Compound & Space group & Theory & Result \\
\hline
PtCuNi & No. 216 & DFT (PBE) & conventional cell volume (12 atoms) 179.1 Å³ \\
PtTcO$_{4}$ & No. 109 & DFT (r2SCAN) & conventional cell volume 264.0 Å³; number of formula units Z 4 \\
GaAlNP & R3m & DFT-LDA & conventional cell volume (hexagonal axes) 182.6 Å³; number of formula units Z 3; volume per atom 15.22 Å³ \\
fresnoite (Ba$_{2}$TiSi$_{2}$O$_{8}$) & - & DFT (r2SCAN) & conventional cell volume 381.5 Å³; number of formula units Z 2; volume per atom 14.67 Å³ \\
Co$_{2}$GeSi$_{2}$ & No. 156 & DFT (r2SCAN) & conventional cell volume 60.90 Å³; number of atoms in the cell 5; volume per atom 12.18 Å³ \\
alpha-Zr & - & DFT (r2SCAN) & conventional cell volume (2 atoms) 46.87 Å³ \\
RhAl & No. 99 & PET-OMat-S (machine-learned potential) & conventional cell volume 111.8 Å³; number of atoms in the cell 8 \\
Gd8O8Br3 & C2/m & r²SCAN+rVV10 & conventional cell volume 750.5 Å³; number of formula units Z 2 \\
ScAlB$_{2}$N$_{4}$ & No. 6 & SevenNet-0 (machine-learned potential) & conventional cell volume 70.48 Å³; number of formula units Z 1 \\
Mg$_{3}$NSb & No. 221 & PET-OMat-S (machine-learned potential) & conventional cell volume (Z = 1) 84.04 Å³ \\
LiBaRhF$_{6}$ & No. 216 & DFT (r2SCAN) & conventional cell volume (36 atoms) 508.3 Å³ \\
Pd$_{3}$Mg & No. 139 & DFT-LDA & conventional cell volume (Z = 2) 116.3 Å³; volume per atom 14.54 Å³ \\
Si$_{3}$Sn & No. 225 & PW91 & conventional cell volume 294.1 Å³; number of formula units Z 4 \\
CuAgC$_{8}$N$_{6}$ & No. 8 & SevenNet-0+D3(BJ) (machine-learned potential) & conventional cell volume (32 atoms) 455.0 Å³ \\
CaHfAg$_{7}$Hg$_{3}$ & No. 6 & DFT (PBE) & conventional cell volume (12 atoms) 244.4 Å³ \\
SnZrS4 & P-3m1 & r²SCAN+D3(BJ) & conventional cell volume 273.6 Å³; number of atoms in the cell 12; volume per atom 22.80 Å³ \\
Cd$_{3}$Mg$_{2}$ZnTe$_{6}$ & No. 157 & DFT (PBEsol) & conventional cell volume (12 atoms) 393.9 Å³ \\
YAgTa$_{2}$Te$_{6}$ & No. 2 & r²SCAN+rVV10 & conventional cell volume (Z = 6) 1706 Å³ \\
LiAsF$_{6}$·3H$_{2}$O & No. 186 & r²SCAN+rVV10 & conventional cell volume 312.8 Å³; number of formula units Z 2 \\
Li$_{3}$SmI$_{6}$ & No. 12 & r²SCAN+rVV10 & conventional cell volume 675.2 Å³; number of formula units Z 2 \\
Mg$_{2}$Zn$_{5}$Se$_{2}$Te$_{5}$ & No. 160 & DFT (r2SCAN) & conventional cell volume (hexagonal axes, Z = 3) 1178 Å³ \\
litharge (PbO) & - & r²SCAN+rVV10 & conventional cell volume (4 atoms) 79.32 Å³ \\
P & No. 205 & r²SCAN+rVV10 & conventional cell volume (8 atoms) 278.7 Å³ \\
Sc$_{2}$InS & No. 166 & DFT (r2SCAN) & conventional cell volume (hexagonal axes, Z = 3) 250.5 Å³ \\